Computed values

- Mg₄B₆O₁₂Se (space group I-43m): r²SCAN average on-site force constant of Mg 187 N/m, average on-site force constant of B 487 N/m, average on-site force constant of O 399 N/m, average on-site force constant of Se 142 N/m
- Na₂S₅ (space group Pnma): r²SCAN average on-site force constant of Na 30 N/m, average on-site force constant of S 137 N/m